Simulation summary

Crystal  Space group  System  Method  Remark  Result
SnRu₃Sc₂  Cmmm, orthorhombic  -  r2SCAN  -  spectral position of the reflectivity minimum 720 nm; R_min at the reflectivity dip 38 %
Y2ScZrBi4  P2/m  -  r2SCAN+rVV10  -  magnitude of the Zr quadrupole coupling constant 4.41 MHz; frequency of the uppermost Zr NQR line 1.27 MHz
Sn5GeSb4  I4/mmm  -  r2SCAN+rVV10  -  ε2^inter(3 eV) 5.4; ε2^inter(5 eV) 3.3
glassy cobalt-tantalum-boron (77 at.% Co, 5 at.% Ta and 18 at.% B)  -  -  r2SCAN  a learned potential made the glass  harmonic specific heat at 500 K 0.419 kJ/(kg K); harmonic specific heat at 600 K 0.426 kJ/(kg K)
Si₂₃.₉Sc₈.₁La₃.₂O₆₄.₈ glass  -  -  HSE06  a learned potential made the glass  calculated band gap including tail states 5.669 eV
(0001) Ir₃CaSi₇ surface  R3̄c, rhombohedral  top layer half a plane of Ca, then 3 Si  r2SCAN  -  average surface stress (fxx + fyy)/2 (positive in tension) 1.2 N/m
BaCO₃  R3m, rhombohedral  at T = 300 K  r2SCAN  -  isochoric heat capacity per unit volume 1.84 MJ/(m³ K)
Ir₂La₄I₃  P3̄m1, trigonal  -  r2SCAN+rVV10  -  formation enthalpy -1.28 eV atom⁻¹
amorphous Y1O0.91N0.39 on Ga2AsP  -  -  dielectric-dependent PBE0  a learned potential made the glass; this method failed its lab check  calculated gate dielectric bandgap 3.440 eV
Zn₃AgMn  Cmcm, orthorhombic  -  r2SCAN  -  largest local spin moment inside an integration sphere 3.92 Bohr magnetons
ferroelectric LiTaO3  R3c  (01-15) surface  r2SCAN+rVV10  -  surface energy σ 1.60 J/m2
(101) Co₄YB₄ surface  P4₂/nmc, tetragonal  top layer half a plane of Y₂B₂, then Co, Co₂B₃, Co, Co, Co₂B₃, Co, Y₂B₂ and Co  r2SCAN  -  μ_loc (topmost Co atoms) 0.93 Bohr magnetons